Calculated properties

| compound | space group | system | theory | remark | result |
|---|---|---|---|---|---|
| BaSiF6 | R-3m | [0001] axis strained by +3%, remaining dimensions unchanged | HISS | - | lowest optical-branch frequency at the BZ center (negative for an imaginary mode) 40.15 cm-1 |
| CuRh3Al4 | Pmmm | - | DFT (PBEsol) | - | lowest optical-branch frequency at the BZ center (negative for an imaginary mode) 62.07 cm-1; electron-phonon interaction constant lambda 0.338; electron MFP at 300 K 15.13 nm |
| CsRbBr2F2 | I4mm | at 3 GPa | DFT (PBEsol) | - | lowest optical-branch frequency at the BZ center (negative for an imaginary mode) 33.30 cm-1; relative permittivity ε_r (electronic contribution, averaged over directions) 3.139; direction-averaged n(0) 1.772; birefringence (n_e − n_o) 0.440 |
| ordered Hf0.5Zr0.5O2 | Pmmn | strained +2.25% in shear between [010] and [100] | DFT (PBEsol) | - | lowest optical-branch frequency at the BZ center (negative for an imaginary mode) 36.81 cm-1; directionally averaged lattice thermal conductivity κ_L at 300 K 3.336 W/(m·K); lattice thermal conductivity (κ_xx + κ_yy + κ_zz)/3 at 300 K with one isotope per element 3.340 W/(m·K) |
| Pb4MgS5 | R-3m | at 0.5 GPa | DFT (PBEsol) | - | lowest optical-branch frequency at the BZ center (negative for an imaginary mode) 35.68 cm-1 |
| MoIr3 | P63/mmc | +1.5% equibiaxial strain in (0001), other strain components zero | DFT (PBEsol) | - | lowest optical-branch frequency at the BZ center (negative for an imaginary mode) 96.64 cm-1 |
| Fe2Ni2Ga | R-3m | - | DFT (PBEsol) | - | lowest optical-branch frequency at the BZ center (negative for an imaginary mode) 172.6 cm-1 |
| NiCo2In3 | P4/mmm | - | HSE12s | doubtful | lowest optical-branch frequency at the BZ center (negative for an imaginary mode) 67.91 cm-1 |
| PtZn3 | P4/mmm | - | hybrid DFT (HSE06) | - | lowest optical-branch frequency at the BZ center (negative for an imaginary mode) 85.04 cm-1 |
| PdSnSe2 | R-3m | - | SG4 | - | lowest optical-branch frequency at the BZ center (negative for an imaginary mode) 92.91 cm-1 |
| LaRuCoAs2 | I-4m2 | - | MACE-MPA-0 (machine-learned potential) | - | lowest optical-branch frequency at the BZ center (negative for an imaginary mode) 79.31 cm-1 |
| KBr3 | P-1 | - | hybrid DFT (HSE06) | - | lowest optical-branch frequency at the BZ center (negative for an imaginary mode) 17.13 cm-1 |
| La2PtGe3 | Imm2 | on the lattice of La2PtSi3 | DFT (r2SCAN) | - | lowest optical-branch frequency at the BZ center (negative for an imaginary mode) 33.03 cm-1 |
| Zr4CdGa | I422 | uniaxial [110] strain of +2% | DFT (PBEsol) | - | lowest optical-branch frequency at the BZ center (negative for an imaginary mode) 85.91 cm-1 |
| LaRu2GeP | I4mm | -1% biaxial strain in the (001) plane | DFT (r2SCAN) | - | lowest optical-branch frequency at the BZ center (negative for an imaginary mode) 112.6 cm-1 |
| Be3Zn2O5 | R3m | - | DFT (r2SCAN) | - | lowest optical-branch frequency at the BZ center (negative for an imaginary mode) 61.14 cm-1; relative permittivity ε_r (electronic contribution, averaged over directions) 3.528; direction-averaged n(0) 1.878; birefringence (n_e − n_o) 0.017 |
| Mg2C | Fm-3m | +1.5% biaxial strain in the (001) plane | hybrid DFT (HSE06) | - | lowest optical-branch frequency at the BZ center (negative for an imaginary mode) 361.3 cm-1 |
| LaGa6 | P4/mmm | - | hybrid DFT (HSE06) | - | lowest optical-branch frequency at the BZ center (negative for an imaginary mode) -61.78 cm-1 |
| CuTlO2 | R-3m | - | DFT (r2SCAN) | - | lowest optical-branch frequency at the BZ center (negative for an imaginary mode) 109.0 cm-1 |
| ordered GaAs0.5P0.25Sb0.25 | I-4 | - | hybrid DFT (HSE06) | - | lowest optical-branch frequency at the BZ center (negative for an imaginary mode) 79.20 cm-1 |
| BCl3 | P63/m | at p = 1 GPa | r²SCAN+D3(BJ) | - | lowest optical-branch frequency at the BZ center (negative for an imaginary mode) 54.35 cm-1 |
| ZrS2Br2 | C2/m | ε_biax = +2% in the (001) plane | HSE06+D3 | - | lowest optical-branch frequency at the BZ center (negative for an imaginary mode) 54.64 cm-1 |
| LaGe3 | P63/mmc | - | PET-OMat-S (machine-learned potential) | - | lowest optical-branch frequency at the BZ center (negative for an imaginary mode) 45.99 cm-1 |
| HfAg2 | P4/nmm | at 7.5 GPa | PET-OMat-S (machine-learned potential) | - | lowest optical-branch frequency at the BZ center (negative for an imaginary mode) 65.37 cm-1 |
| InAl4P5 | R3m | at 4.5 GPa | DFT (PBEsol) | - | lowest optical-branch frequency at the BZ center (negative for an imaginary mode) 46.80 cm-1 |
| Rb2CsRhF6 | Fm-3m | - | hybrid DFT (HSE06) | - | lowest optical-branch frequency at the BZ center (negative for an imaginary mode) -88.08 cm-1 |
| Sc4Al3N7 | R3m | - | PET-OMat-S (machine-learned potential) | - | lowest optical-branch frequency at the BZ center (negative for an imaginary mode) 93.38 cm-1; directionally averaged lattice thermal conductivity κ_L at 300 K 11.35 W/(m·K); lattice thermal conductivity perpendicular to the c axis at 300 K 12.02 W/(m·K); lattice contribution to the c-axis thermal conductivity at 300 K 9.993 W/(m·K); lattice thermal conductivity (κ_xx + κ_yy + κ_zz)/3 at 300 K with one isotope per element 11.35 W/(m·K) |
| ZnO | F-43m | uniaxial [110] strain of -0.8% | DFT (PBEsol) | - | lowest optical-branch frequency at the BZ center (negative for an imaginary mode) 384.8 cm-1 |
| WReS4 | P-6m2 | - | r²SCAN+D3(BJ) | - | lowest optical-branch frequency at the BZ center (negative for an imaginary mode) 27.44 cm-1 |
| Cd2HgCu2S5 | R3m | - | MACE-MPA-0 (machine-learned potential) | - | lowest optical-branch frequency at the BZ center (negative for an imaginary mode) 22.42 cm-1 |
| CdPbP2 | I-42d | - | DFT (PBEsol) | - | lowest optical-branch frequency at the BZ center (negative for an imaginary mode) 47.56 cm-1; directionally averaged lattice thermal conductivity κ_L at 300 K 14.99 W/(m·K); lattice thermal conductivity perpendicular to the c axis at 300 K 14.60 W/(m·K); lattice contribution to the c-axis thermal conductivity at 300 K 15.77 W/(m·K); lattice thermal conductivity (κ_xx + κ_yy + κ_zz)/3 at 300 K with one isotope per element 15.35 W/(m·K) |
| RuIrNi2Si8 | P4/mmm | - | DFT (PBEsol) | - | lowest optical-branch frequency at the BZ center (negative for an imaginary mode) 108.9 cm-1; phonon-limited in-plane resistivity ρ_ab at 300 K 22.20 μΩ cm; ρ_ph(300 K) along c 30.50 μΩ cm; electron-phonon interaction constant lambda 0.579; electron MFP at 300 K 6.938 nm |